DFT results

When ordered MgGe0.5Si0.5P2 (I-4, #82) is calculated with DFT (r2SCAN), the orientationally averaged coefficient of linear thermal expansion α_L at 300 K from fully quasiharmonic r²SCAN calculations is 4.3 10⁻⁶/K, the degree of cancellation of the positive thermal expansivity contribution by negative-γ phonon modes at T = 300 K (r2SCAN meta-GGA) is 24 %, the lowest linear thermal expansion coefficient in any direction at 300 K (r2SCAN) is -2.9 10⁻⁶/K and the r2SCAN linear thermal expansion coefficient (LTEC) along the direction of maximum expansion at 300 K is 7.8 10⁻⁶/K.